Task: estimate the DFT-r2SCAN result for Al2ZrMg in P4/mmm.
Answer: Zr 4d partial density of states at the Fermi level per eV per Zr atom 0.65 and Al 3p partial density of states at the Fermi level per eV per Al atom 0.14

Task: estimate the DFT-PBEsol result for Ru2ZrN in P4/nmm.
Answer: calculated electronic band gap 0.00 eV

Task: estimate the HSE06+D3 result for Hf2TeOH2Br2 in Pm.
Answer: onset energy of strong light absorption (abs. coeff. 10/μm) 2.758 eV, R(589 nm) 22.34 %, n at 589 nm 2.787, k at 589 nm 0.113, n at 193 nm 2.411 and k at 193 nm 1.585

Q: What does DFT-r2SCAN give for In3GeO6 in Cmc2_1?
A: The mean atomic volume is 12.9 Å^3/atom.

Q: What does r2SCAN with HSE06 band edges give for a crystalline Mo3Rh gate electrode on HfO2 (remark: a learned potential made the glass; doubtful)?
A: The hole barrier height is 3.934 eV.

Q: What does DFT-r2SCAN give for SrAgS2O8 in P-1 (for T = 300 K)?
A: The third-order anharmonic force in classically sampled thermal configurations as a percent of the harmonic force is 14, the Γ_4ph as a percentage of Γ_total for heat-carrying phonons is 20 and the off-diagonal contribution to lattice thermal conductivity in percent is 24.

Task: estimate the r2SCAN+rVV10 result for C12H21NO4 in P1.
Answer: calculated Eg^dir 5.24 eV

Q: What does DFT-r2SCAN give for MgMo3S4 in P-1?
A: The magnesium electric field gradient (Vzz) is -1.93 ×10²¹ V/m², the η of the EFG at Mg is 0.67, the Mg quadrupolar coupling constant CQ (absolute value) is 9.27 MHz and the highest ν_NQR(Mg) is 2.59 MHz.

Q: What does DFT-r2SCAN give for Ti2Hf2C3 in C2/m?
A: The CIELAB lightness L* is 71, the redness (a*) is 0.00, the CIELAB b* is 0.00 and the chroma C* is 0.00.

Q: What does HSE06 + spin-orbit coupling give for GaSrSbO in P6_3mc?
A: The thermopower of the undoped material at 900 K assuming DOS-proportional scattering is 580 uV/K.

Task: estimate the DFT-PBEsol result for Zn2AgBO4 in I-42m.
Answer: formation energy -1.53 eV atom⁻¹

Task: estimate the DFT-r2SCAN result for WPt2O5 in P1.
Answer: mean atomic volume 13.4 Å^3/atom

Q: What does r2SCAN+U give for VSn2CsF8 in P-1?
A: The me* is 50.00 m₀.

Task: estimate the r2SCAN+D4 result for lime (CaO).
Answer: polycrystalline shear modulus G 83.3 GPa, orientation-averaged Young's modulus 203 GPa, aggregate Poisson's ratio 0.216, c11 237 GPa, c12 59.4 GPa and c13 59.4 GPa
In the lab, it shows a shear modulus of 81 GPa, a Young's modulus of 181 GPa (polycrystal, 273 K), a Poisson's ratio of 0.21 (lime), a C11 of 221.89 GPa (rock salt, 298 K, sound velocities) and a C12 of 60 GPa.

Q: What does r2SCAN+SOC give for the (11-20) surface of Ba2Ga3Si in P-6m2 (6.5 Å film)?
A: The E_vac − EF is 3.08 eV.

Q: What does DFT-r2SCAN give for Hf3NbCN2 in Imm2?
A: The formation energy is -1.33 eV atom⁻¹.